First-principles data

Q: What does vdW-DF3-opt1 give for Ba4Bi2O in I4/mmm?
A: The volume of the unit cell is 508.5 Å³ and the number of formula units Z is 2.

Task: estimate the r²SCAN+D3(BJ)-ATM result for SnCu₂Br₆ in R3̄.
Answer: volume of the unit cell (hexagonal axes, 27 atoms) 736.0 Å³

Q: What does PBE+D3 give for Mn2Al3Si3O11(OH)3 in P21/m (remark: D3 may have made this false)?
A: The volume of the conventional unit cell is 457.5 Å³, the number of formula units Z is 2 and the volume per atom is 9.150 Å³.

Task: estimate the DFT (r2SCAN) result for YCe₉O₂₀ in P1̄.
Answer: unit-cell volume (Z = 1) 400.8 Å³